First-principles data

[r2SCAN] La5Si2Sn (I4/mcm, tetragonal): total DOS at the Fermi energy calculated with SOC = 0.77 per eV per atom
[r2SCAN] Ni2S3Sn (P-3m1, trigonal): total DOS at the Fermi energy calculated with SOC = 0.30 per eV per atom
[r2SCAN] W2Ir2PtB5 (Imm2): total DOS at the Fermi energy calculated with SOC = 0.32 per eV per atom, E_coh (SOC) = 6.74 eV per atom
[r2SCAN] Cs4F12KPb3 (Im-3m, cubic): total DOS at the Fermi energy calculated with SOC = 0.27 per eV per atom